{"formula": "ordered Hf0.5Ti0.5B2", "sg": "P6/mmm", "case": "1 + 1 superlattice", "xc": "DFT (r2SCAN)", "average volume per atom [Å³/atom]": 9.2}